Compound	Space group	Method	Atomic volume [Å3/atom]
Si2As2O	Cmc21	DFT (PBEsol)	19.7